DFT results

1. antifluorite disodium telluride, n-type carriers: r²SCAN + SOC thermopower at 600 K for a doping level of 1e+18 cm⁻³ -402 μV K⁻¹, thermopower at 600 K for a doping level of 1e+19 cm⁻³ -212 μV K⁻¹, thermopower at 600 K for a doping level of 1e+20 cm⁻³ -71 μV K⁻¹
2. NaGaCr2O8 (C2/m, no. 12), positive charge carriers (holes): r²SCAN + SOC thermopower at 600 K for a doping level of 1e+18 cm⁻³ 757 μV K⁻¹, thermopower at 600 K for a doping level of 1e+19 cm⁻³ 559 μV K⁻¹, thermopower at 600 K for a doping level of 1e+20 cm⁻³ 360 μV K⁻¹, thermopower at 600 K for a doping level of 1e+21 cm⁻³ 164 μV K⁻¹
3. SrSn2As2 (R-3m, no. 166), n-type carriers: HSE06 + SOC thermopower at 600 K for a doping level of 1e+18 cm⁻³ -106 μV K⁻¹, thermopower at 600 K for a doping level of 1e+19 cm⁻³ -155 μV K⁻¹, thermopower at 600 K for a doping level of 1e+20 cm⁻³ -200 μV K⁻¹, thermopower at 600 K for a doping level of 1e+21 cm⁻³ -65 μV K⁻¹
4. half-Heusler LuNiBi (F-43m, no. 216), n-type carriers: HSE06 + SOC thermopower at 600 K for a doping level of 1e+18 cm⁻³ -23 μV K⁻¹, thermopower at 600 K for a doping level of 1e+19 cm⁻³ -62 μV K⁻¹, thermopower at 600 K for a doping level of 1e+20 cm⁻³ -206 μV K⁻¹, thermopower at 600 K for a doping level of 1e+21 cm⁻³ -84 μV K⁻¹
5. BaZrWO6 (P-31c, no. 163), n-type carriers: r²SCAN + SOC thermopower at 600 K for a doping level of 1e+18 cm⁻³ -777 μV K⁻¹, thermopower at 600 K for a doping level of 1e+19 cm⁻³ -578 μV K⁻¹, thermopower at 600 K for a doping level of 1e+20 cm⁻³ -380 μV K⁻¹, thermopower at 600 K for a doping level of 1e+21 cm⁻³ -181 μV K⁻¹
6. Ca2SeS (R-3m), holes: HSE06 + SOC thermopower at 600 K for a doping level of 1e+18 cm⁻³ 568 μV K⁻¹, thermopower at 600 K for a doping level of 1e+19 cm⁻³ 373 μV K⁻¹, thermopower at 600 K for a doping level of 1e+20 cm⁻³ 198 μV K⁻¹, thermopower at 600 K for a doping level of 1e+21 cm⁻³ 77 μV K⁻¹
7. BaSi(AsO4)2 (C2/m, no. 12), n-type carriers: HSE06 + SOC thermopower at 600 K for a doping level of 1e+18 cm⁻³ -486 μV K⁻¹, thermopower at 600 K for a doping level of 1e+19 cm⁻³ -291 μV K⁻¹, thermopower at 600 K for a doping level of 1e+20 cm⁻³ -119 μV K⁻¹
8. SbS2 (C2/m, no. 12), n-type carriers: r²SCAN + SOC thermopower at 600 K for a doping level of 1e+18 cm⁻³ -601 μV K⁻¹, thermopower at 600 K for a doping level of 1e+19 cm⁻³ -402 μV K⁻¹, thermopower at 600 K for a doping level of 1e+20 cm⁻³ -206 μV K⁻¹, thermopower at 600 K for a doping level of 1e+21 cm⁻³ -64 μV K⁻¹
9. ordered GeTe0.8S0.2 (Imm2, no. 44), positive charge carriers (holes): HSE06 + SOC thermopower at 600 K for a doping level of 1e+18 cm⁻³ 430 μV K⁻¹, thermopower at 600 K for a doping level of 1e+19 cm⁻³ 296 μV K⁻¹, thermopower at 600 K for a doping level of 1e+20 cm⁻³ 156 μV K⁻¹, thermopower at 600 K for a doping level of 1e+21 cm⁻³ 67 μV K⁻¹
10. LiGe2N3 (Cmc21), holes: r²SCAN + SOC thermopower at 600 K for a doping level of 1e+18 cm⁻³ 841 μV K⁻¹, thermopower at 600 K for a doping level of 1e+19 cm⁻³ 643 μV K⁻¹, thermopower at 600 K for a doping level of 1e+20 cm⁻³ 445 μV K⁻¹, thermopower at 600 K for a doping level of 1e+21 cm⁻³ 252 μV K⁻¹
11. Li4Be3(PO4)3Cl (P-43n), holes: r²SCAN + SOC (remark: The holes are so heavy that they may hop rather than move in bands, which the calculation assumes) thermopower at 600 K for a doping level of 1e+18 cm⁻³ 880 μV K⁻¹, thermopower at 600 K for a doping level of 1e+19 cm⁻³ 682 μV K⁻¹, thermopower at 600 K for a doping level of 1e+20 cm⁻³ 484 μV K⁻¹, thermopower at 600 K for a doping level of 1e+21 cm⁻³ 284 μV K⁻¹
12. GaRhS3 (Pnma), electrons: HSE06 + SOC thermopower at 600 K for a doping level of 1e+18 cm⁻³ -750 μV K⁻¹, thermopower at 600 K for a doping level of 1e+19 cm⁻³ -552 μV K⁻¹, thermopower at 600 K for a doping level of 1e+20 cm⁻³ -356 μV K⁻¹, thermopower at 600 K for a doping level of 1e+21 cm⁻³ -173 μV K⁻¹